First-principles data

r2SCAN predicts that MgZn2O3 (P3m1) (at 20 GPa) has a mean lattice thermal conductivity at 300 K of 21.47 W/(m K), a lattice thermal conductivity across the c axis at 300 K of 23.79 W/(m K), a lattice thermal conductivity along the c axis at 300 K of 16.83 W/(m K) and a mean lattice thermal conductivity at 300 K with a single isotope of each element of 22.46 W/(m K).